{"formula": "Ta2NiH2", "sg": "I4/mmm", "xc": "DFT (r2SCAN)", "formation energy [eV/atom]": -0.15}
{"formula": "Rb3Mg2Cl7", "sg": "#139", "xc": "r2SCAN+rVV10", "formation energy [eV/atom]": -2.31}
{"formula": "β-Tl2TeO3", "xc": "DFT (r2SCAN)", "formation energy [eV/atom]": -0.99}
{"formula": "K2CoH7", "sg": "#44", "xc": "DFT-PBEsol", "volume [Å³/atom]": 12.9}